ZrH2(112) [I4/mmm]/AlN(11-20) [P6_3mc] contact
functional: r²SCAN+rVV10 with HSE06 band edges
remark: this method failed a lab check: a barrier's change between two metals on one substrate
n-type barrier height: 2.22 eV
p-type barrier height: 3.43 eV

CoGa(110) [Pm-3m]/BN(110) [F-43m] contact
functional: r²SCAN+rVV10 with HSE06 band edges
remark: this method failed a lab check: a barrier's change between two metals on one substrate
n-type barrier height: 3.05 eV
p-type barrier height: 2.74 eV

C49-TiSi2–CdS(10-10) interface
functional: r²SCAN with HSE06 band edges
remark: this method failed a lab check: a barrier's change between two contacts on one III–V crystal; this method failed a lab check: a barrier's change between two nitrides or other such compounds on Si or Ge
n-type barrier height: 0.08 eV
p-type barrier height: 2.08 eV

MoN(11-20) [P6_3mc]/RbTmO2(0001) [R-3m] contact
functional: r²SCAN+rVV10 with HSE06 band edges
remark: this method failed a lab check: a barrier's change between two metals on one substrate; 4f levels left out
n-type barrier height: 4.36 eV
p-type barrier height: 0.76 eV

Pbam Y4C5(010) on Pmn21 Ag3PSe4(110)
functional: r²SCAN+rVV10 with HSE06 band edges
remark: this method failed a lab check: a barrier's change between two metals on one substrate
n-type barrier height: 0.640 eV
p-type barrier height: 0.688 eV

ZrSi2(001) [Cmcm]/SrMg2Sb2(10-11) [P-3m1] contact
functional: r²SCAN+rVV10 with HSE06 band edges
remark: this method failed a lab check: a barrier's change between two metals on one substrate
n-type barrier height: 1.11 eV
p-type barrier height: 0.18 eV

Y3Ge5 on InP(001)
functional: r²SCAN with HSE06 band edges
remark: this method failed a lab check: a barrier's change between two contacts on one III–V crystal; this method failed a lab check: a barrier's change between two nitrides or other such compounds on Si or Ge
n-type barrier height: 0.52 eV
p-type barrier height: 0.82 eV

amorphous Y0.5Zr0.5O1.27N0.32 on 4H-SiC
functional: r²SCAN with hybrid band edges
remark: a learned potential made the glass; this method failed a lab check: barrier for electrons
electron tunneling barrier: -0.0540 eV

CoPt(001) [P4/mmm]/BaSe3(001) [P-42_1m] contact
functional: r²SCAN+rVV10 with HSE06 band edges
remark: this method failed a lab check: a barrier's change between two metals on one substrate
n-type barrier height: 0.40 eV
p-type barrier height: 1.45 eV

TiN(001) on BaO-ended BaTiO3(001) (cubic perovskite structure)
functional: r²SCAN+rVV10 with HSE06 band edges
remark: the interface didn't stay intact
n-type barrier height: 0.25 eV

C54-TiSi2(311)/Si(111) interface with Ni substituted for Ti, 1.3 x 10^14 cm^-2
functional: DFT-r2SCAN
remark: another sort of site lies lower; an idealized interface; this method failed its lab check
n-type Schottky barrier height: 0.32 eV
Schottky barrier height for holes: 0.46 eV

TiRh3 on c-BN(001)
functional: r²SCAN with HSE06 band edges
remark: this method failed its lab check
n-type barrier height: 3.80 eV
p-type barrier height: 1.98 eV

Yb3Si5(10-10) [P-62m]/Cu2CdSiSe4(010) [Pmn2_1] contact
functional: r²SCAN+rVV10 with HSE06 band edges
remark: this method failed a lab check: a barrier's change between two metals on one substrate
n-type barrier height: -0.12 eV
p-type barrier height: 1.69 eV

MoO2(10-1) [P2_1/c]/AlSb(110) [F-43m] contact
functional: r²SCAN+rVV10 with HSE06 band edges
remark: this method failed a lab check: a barrier's change between two metals on one substrate
n-type barrier height: 0.96 eV
p-type barrier height: 0.60 eV

Pm-3n Mo3Ge(110) on Pna21 BeSiN2(010)
functional: r²SCAN+rVV10 with HSE06 band edges
remark: this method failed a lab check: a barrier's change between two metals on one substrate
n-type barrier height: 3.42 eV
p-type barrier height: 3.08 eV

P6/mmm TiB2(0001) on P42/nmc HfO2(001)
functional: r²SCAN+rVV10 with HSE06 band edges
remark: this method failed a lab check: a barrier's change between two metals on one substrate
n-type barrier height: 1.07 eV
p-type barrier height: 5.24 eV

Ti(10-11)–single-layer SnSe interface
functional: r²SCAN+rVV10 with HSE06 band edges
remark: the sheet didn't stay whole; this method failed a lab check: a barrier's change between two contacts, against spectra
n-type barrier height: 0.561 eV
p-type barrier height: 0.984 eV

VN(100)–single-layer arsenene interface
functional: r²SCAN+rVV10 with HSE06 band edges
remark: this method failed a lab check: a barrier's change between two contacts, against spectra
n-type barrier height: 0.376 eV
p-type barrier height: 1.729 eV

Ir(111) on a KBr(001) substrate
functional: r²SCAN+rVV10 with HSE06 band edges
n-type barrier height: 2.93 eV

amorphous Si0.5Y0.5O1.5N0.17/4H-SiC interface
functional: r²SCAN with hybrid band edges
remark: a learned potential made the glass; this method failed a lab check: barrier for electrons
electron tunneling barrier: 1.61 eV

I4/mmm NbGa3(001) on Fm-3m CdO(100)
functional: r²SCAN+rVV10 with HSE06 band edges
remark: this method failed a lab check: a barrier's change between two metals on one substrate
n-type barrier height: -0.99 eV
p-type barrier height: 1.87 eV